Calculated properties

| formula | symmetry | system | method | remark | result |
|---|---|---|---|---|---|
| Sn3CdS4 (tin cadmium sulfide) | Pm-3m, no. 221 | (001) plane strained biaxially by -0.8% | DFT (r2SCAN) | - | cell volume per atom 23.1 Å3/atom |
| amorphous In2ZnO4 | - | - | r2SCAN+rVV10 | a learned potential made the glass | amorphous limit of thermal conductivity (Cahill–Pohl) at room temperature 0.90 W/m·K; glass-limit thermal conductivity from Cahill's formula for T ≫ ΘD 1.0 W/m·K; compressional wave velocity 5.01 km/s; shear-wave velocity VS 2.48 km/s |